DFT results

- HfAsTe (Immm, orthorhombic): r2SCAN total magnetic moment 0.00 μB per formula unit